Simulation summary

hexagonal LiBH4 [P63mc] by DFT-r2SCAN => powder d_eff 0.10 pm/V, max. d_SHG (all polarizations parallel) 0.11 pm/V, Miller's ratio 0.039 pm/V
SiC [P63mc] by DFT-r2SCAN => powder d_eff 5.98 pm/V, max. d_SHG (all polarizations parallel) 10.0 pm/V, Miller's ratio 0.034 pm/V